First-principles data

Compound	Symmetry	Method	Magnetic moment per formula unit [μB]
Li5MgSnBi	R3m, no. 160	HSE06	0.00